{"formula": "Ba8Sn3GeP8", "sg": "P1", "xc": "r2SCAN", "formation energy [eV per atom]": -1.0}
{"formula": "trigonal IrNi₃Ti₆Al₂", "sg": "P3m1", "xc": "PBEsol", "formation energy [eV per atom]": -0.4}